| compound | space group | method | compression modulus [GPa] |
|---|---|---|---|
| alpha-CdSO4 | - | r2SCAN | 69 |
| BaSrAuIn | Amm2 | r2SCAN | 25 |
| In2Ga2AlP5 | I-4m2 | PBEsol | 77 |
| Sc2Mg2AgAu2Zn | P-4m2 | r2SCAN | 92 |
| ZnNiGaO4 | C2/c | r2SCAN+U | 191 |
| MgAs2 | I4_122 | PBEsol | 41 |
| Cu2BeGeS4 | I-4 | r2SCAN | 89 |
| Ba2AlTaO6 | Fm-3m | r2SCAN | 178 |